ZrNiO3 (R-3, #148) by SevenNet-0 (machine-learned potential) → lowest zone-center optical phonon frequency (negative if imaginary) 144.9 cm⁻¹